DFT results

r²SCAN shifted to the HSE06 gap predicts that Al5 La2 O24 Sr6 Ta3 (space group R-3m, rhombohedral) has an onset of direct absorption at 1 per μm of 5.43 eV, a computed onset above band gap of 0.39 eV, an onset of direct absorption at 10 per μm of 5.91 eV, a direct absorption at 589 nm of 0.00 per μm and an efficiency of an ideal solar cell 0.5 μm thick by direct absorption of 0.0 %. r²SCAN shifted to the HSE06 gap predicts that ZnHfO3 (space group R-3c) has an onset of direct absorption at 1 per μm of 5.29 eV, a computed onset above band gap of 0.04 eV, an onset of direct absorption at 10 per μm of 6.14 eV, a direct absorption at 589 nm of 0.00 per μm and an efficiency of an ideal solar cell 0.5 μm thick by direct absorption of 0.0 %.